DFT results

monoclinic LaBiPdS$_{5}$ (P2$_{1}$) by PET-MAD, harmonic, at constant volume, on a structure that the potential relaxed and DFT didn't -> harmonic heat capacity at 298 K by a learned potential 184.0 J/(mol K)
Y7FeAl24O48 (C2), element: Fe by a learned potential, harmonic, at constant volume, without any electrons' part, on a structure that the potential relaxed and DFT didn't -> harmonic heat capacity at 298 K by a learned potential 1336 J/(mol K)
tetragonal LiCa$_{2}$LaZr$_{4}$As$_{8}$O$_{32}$ (I$\bar{4}$2m), element: Li by a learned potential, harmonic, at constant volume, without any electrons' part, on a structure that the potential relaxed and DFT didn't -> harmonic heat capacity at 298 K by a learned potential 859 J/(mol K)
orthorhombic Y$_{2}$Te$_{2}$S (Cmcm) by PET-MAD, harmonic, at constant volume, on a structure that the potential relaxed and DFT didn't -> harmonic heat capacity at 298 K by a learned potential 119.5 J/(mol K)